First-principles data

Task: estimate the r²SCAN+D4 result for trigonal Mo2B2TeSe5 (P3m1) (remark: or more).
Answer: heaviest principal electron mass 50 m₀

Q: What does r²SCAN+rVV10 give for monoclinic ZrIBr (C2/m) (remark: or more)?
A: The heaviest principal electron mass is 50 m₀.